DFT results

CsKV2N4 [F-43m] by PBEsol (remark: doubtful) -> hole effective mass (harmonic mean over directions) 0.253 m_e
Cs3NaS [Pm-3m] by r2SCAN -> hole effective mass (harmonic mean over directions) 1.054 m_e
Pb4S2SeTe [I-42m] by r2SCAN -> hole effective mass (harmonic mean over directions) 0.559 m_e
CuAlSTe [Cc] by GAM -> hole effective mass (harmonic mean over directions) 0.485 m_e, VRH shear modulus G 27.73 GPa, E_VRH 69.62 GPa, ν_VRH 0.255, isotropic aggregate V_P 4.425 km s⁻¹, polycrystalline transverse sound velocity 2.537 km s⁻¹
MgZn6Se5Te2 [R3m] by r2SCAN -> hole effective mass (harmonic mean over directions) 0.391 m_e
Ca4Sn2S3O5 [Pm] by r2SCAN (remark: doubtful) -> hole effective mass (harmonic mean over directions) 0.865 m_e
KIn4I5 [I4/m] by SG4 -> hole effective mass (harmonic mean over directions) 0.482 m_e
La2CCl2 [P-3m1] by r2SCAN+D3(BJ) -> hole effective mass (harmonic mean over directions) 2.167 m_e, VRH shear modulus G 17.80 GPa, E_VRH 45.60 GPa, C11 95.11 GPa, C12 38.24 GPa